1. tin bismuth antimonide Sn₄BiSb₃ [No. 221]: r2SCAN+rVV10 bulk modulus 59 GPa
2. magnesium cadmium sulfide MgCd₂S₃ [No. 44], F substitutional on S (F(S)), 2b (0, 0.5, 0.27): r2SCAN with HSE06 band edges (remark: further charges may be stable) transition level ε(-/+) measured from the VBM 2.33 eV, transition level ε(-/+) measured down from the CBM 0.45 eV
3. Mg-Au compound Mg₂Au [No. 189]: r2SCAN 11 component of the elastic stiffness tensor in Voigt notation 105 GPa, 12 component of the elastic stiffness tensor in Voigt notation 51.0 GPa, 13 component of the elastic stiffness tensor in Voigt notation 63.6 GPa, 33 component of the elastic stiffness tensor in Voigt notation 65.0 GPa, 44 component of the elastic stiffness tensor in Voigt notation 45.2 GPa
4. ZrNBr [R-3m], at 300 K: r2SCAN+rVV10 grain-interior phonon thermal conductivity parallel to a at 100 nm grain size 12 W/m·K, b-axis κph within one 100 nm crystallite 12 W/m·K, lattice thermal conductivity along the c axis within a single 100 nm grain 0.67 W/m·K
5. barium lanthanum iron oxide Ba₂LaFeO₆ [No. 225]: vdW-DF2 maximum atom-resolved spin moment 2.377 μB
6. Cs2Mg2BiP [P4mm]: r2SCAN shifted to the HSE06 gap + spin-orbit coupling calculated blueshift of the absorption onset from the bandgap 0.43 eV, E_onset (direct absorption, α = 10/μm) 2.48 eV, α_dir(589 nm) 4.6 per μm, limiting efficiency of a 0.5-micrometre-thick solar cell based on the direct absorption spectrum 20.5 %
7. Sr2Ta2O7 [Cmc21]: r2SCAN nearest-neighbour bond length d(Ta–O) 1.86 angstrom, nearest-neighbour bond length d(Sr–O) 2.48 angstrom
8. Sr-Ir-Al compound SrIrAl₂ [No. 63]: r2SCAN bulk modulus 66 GPa
9. beta′-Mg₉Si₅: HSE06 effective valence band density of states (300 K) 7.5e+18 cm^-3
10. non-crystalline HfO₂–ZrO₂–SiO₂ (55 mol% HfO₂, 29 mol% ZrO₂, 16 mol% SiO₂): r2SCAN+rVV10 (remark: a learned potential made the glass) harmonic heat capacity at 500 K 0.407 J g⁻¹ K⁻¹, harmonic heat capacity at 600 K 0.422 J g⁻¹ K⁻¹
11. Sr-La-Au compound SrLaAu₂ [No. 123]: r2SCAN bare plasma frequency ωpl 5.58 eV, vF,rms 6.40 ×10⁵ m/s, ρλ 10.7 ×10⁻¹⁶ Ω m², minimum plasma frequency 5.48 eV, highest plasma frequency ωp in any direction 5.77 eV, product of bulk resistivity and mean free path (ρ0λ) along the optimal axis 10.1 ×10⁻¹⁶ Ω m²
12. Ti-V-Mo compound TiV₆Mo₅ [No. 65], (010)-oriented surface, slab thickness = 12.9 Å: r2SCAN surface energy 2.8 J/m^2
13. indium chromium vanadium fluoride InCrVF₆ [No. 149]: r2SCAN+U bulk modulus 40 GPa
14. titanium chromium carbide TiCrC₂ [No. 194]: r2SCAN d ln μ/d ln V of the magnetic moment μ 16.4, hydrostatic bulk modulus 255 GPa
15. orthorhombic AgCuS (010) on a SiO₂ (100) [P4₁2₁2] substrate: r2SCAN+rVV10 shortest interatomic distance across the interface 1.83 angstrom
16. rock-salt MgSe [Fm-3m], +5.4% shear strain between [110] and [001]: PBEsol lowest optical-branch frequency at the BZ center (negative for an imaginary mode) 188.7 cm⁻¹, directionally averaged lattice thermal conductivity κL at 300 K 9.594 W/m·K, κl,avg (300 K, no isotope scattering) 9.868 W/m·K